{"compound": "WC-type OsB", "method": "r2SCAN meta-GGA", "polarization contrast in reflectance at 633 nm [points]": 3}